Calculated properties

r2SCAN+D3(BJ) gives MgHfO3 (magnesium hafnate) [#99] a formation enthalpy of -3.19 eV atom⁻¹.